Calculated properties

compound; space group; case; method; result
TlTiSbO6; P312; -; DD-r2SCANH with spin-orbit coupling; excess of the least direct gap over the band gap by DD-r2SCANH 0.30 eV
Hf4N3; C2/m; -; SG4; density of states within about 0.2 eV of the Fermi level 0.332 states/eV per atom
Sr3CaGe2; No. 72; -; r2SCAN shifted to the HSE06 gap; "refractive index at long wavelengths 3.56; electronic permittivity 12.7; refractive index at 589 nm 4.06; birefringence at long wavelengths 0.230; birefringence at 589 nm 0.951; onset of direct absorption at 1 per μm 0.99 eV"
Mn5Si; C2/m; -; r2SCAN; "elastic constant (C11) 205 GPa; elastic constant (C12) 83.0 GPa; elastic constant (C13) 38.6 GPa; elastic constant (C22) 181 GPa; elastic constant (C23) 93.8 GPa; elastic constant (C33) 214 GPa"
cubic NpP2O7; -; -; r2SCAN; "energy above hull 20 meV/atom; cohesive energy 5.89 eV/atom; density 3.98 g/cm³; formation energy with spin-orbit coupling -2.791 eV/atom"
silver thioarsenate; No. 31; -; r2SCAN; "mean Bader charge (Ag) 0.46 e; mean Bader charge (As) 1.16 e; mean Bader charge (S) -0.64 e"
KPbCrF6; No. 163; -; r2SCAN+U; "energy above hull 57 meV/atom; density 4.76 g/cm³; formation energy with spin-orbit coupling -2.845 eV/atom"
C11b Cr2Al; I4/mmm; -2% uniaxial strain along [100]; HSE06; lowest optical phonon at the zone centre (negative if imaginary) 259.0 cm⁻¹
La3Rh3Si2; No. 62; -; r2SCAN; "field gradient Vzz (Si) -1.98 ×10²¹ V/m²; field gradient's asymmetry (Si) 0.75"
SrLa3Y2Te6; No. 12; -; r2SCAN+rVV10; volume 32.4 Å³/atom
Sc4CuAu2Zn; No. 166; -; r2SCAN; "width of hyperbolic range 0.00 eV; mean interband ε2 from 800 to 2500 nm 20"
EuNpP2; No. 166; -; r2SCAN; "mean Bader charge (Eu) 1.50 e; mean Bader charge (Np) 1.70 e; mean Bader charge (P) -1.60 e"